Computed values

BaFeO3 (Cmcm) by r²SCAN+U → E_f -2.12 eV/atom